Task: estimate the PBEsol result for Ag substituting for Zn in Sc2Cu2Zn (space group P4/mbm) (1 in 6).
Answer: substitution energy 0.04 eV

Task: estimate the HSE06 result for Ge substituting for Zn in spinel ZnGa2O4 (space group Fd-3m) (1 in 4) (remark: doubtful: it includes the strain energy of another functional's geometry).
Answer: substitution energy 2.98 eV

Task: estimate the PBEsol result for a Mo dopant on a Ta site (MoTa) in tetragonal tantalum phosphide (space group I4_1md) (1/18 substitution).
Answer: substitution energy 0.62 eV

Task: estimate the r²SCAN+D3(BJ) result for a Br dopant on a Cl site (BrCl) in a sheet of lithium hafnium chloride (1/24 substitution) (remark: doubtful: it includes the strain energy of another functional's geometry).
Answer: substitution energy 0.47 eV

Task: estimate the HSE06 result for Sc substituting for Hf in HfO2 (space group Pca21) (1 in 8) (remark: doubtful: it includes the strain energy of another functional's geometry).
Answer: substitution energy 3.21 eV

Task: estimate the HSE06 result for an In dopant on a Tc site (InTc) in monoclinic SrTcO3 (space group C2/m) (1/6 substitution).
Answer: substitution energy 2.80 eV

Task: estimate the HSE06 result for a La dopant on a Ca site (LaCa) (12-fold site) in trigonal Ca3Pd9B2Ge (space group P-3) (1/9 substitution).
Answer: substitution energy -0.50 eV

Q: What does LDA give for a Te dopant on a S site (TeS) in chalcopyrite copper gallium disulfide (1/16 substitution) (remark: doubtful: it includes the strain energy of another functional's geometry)?
A: The substitution energy is 1.47 eV.

Task: estimate the BEEF-vdW result for an Au dopant on an Ag site (AuAg) in orthorhombic AgCu4Al3 (space group Pmma) (1/4 substitution) (remark: doubtful: it includes the strain energy of another functional's geometry).
Answer: substitution energy -0.47 eV

Task: estimate the PBEsol result for a Pb dopant on a Cu site (PbCu) in orthorhombic Cu2SnTe3 (space group Imm2) (1/10 substitution) (remark: doubtful: it relaxed to a cell whose proportions differ from the given one's by over 8%).
Answer: substitution energy 0.66 eV

Task: estimate the HSE06 result for a Ca dopant on a Nb site (CaNb) (3-fold site) in hexagonal perovskite Ba5Nb4O15 (1/4 substitution).
Answer: substitution energy 7.63 eV

Task: estimate the r²SCAN+D3(BJ) result for a P dopant on a N site (PN) in cubic Ca3GaN (space group Pm-3m) (1/7 substitution).
Answer: substitution energy 0.86 eV

Task: estimate the PET-OMat-S (machine-learned potential) result for Na substituting for Hf in AlB2-type HfB2 (space group P6/mmm) (1 in 8).
Answer: substitution energy 4.35 eV

Q: What does r²SCAN give for a Ni dopant on an Au site (NiAu) in hexagonal BaAuCu (space group P-6m2) (1/8 substitution) (remark: doubtful)?
A: The substitution energy is 1.72 eV.

Q: What does AM05 give for a Sn dopant on a Si site (SnSi) in anticotunnite magnesium silicide (1/16 substitution) (remark: doubtful: it includes the strain energy of another functional's geometry)?
A: The substitution energy is 0.01 eV.

Task: estimate the r²SCAN result for a Cu dopant on a Pt site (CuPt) in skutterudite BaPt4Ge12 (1/8 substitution).
Answer: substitution energy 1.71 eV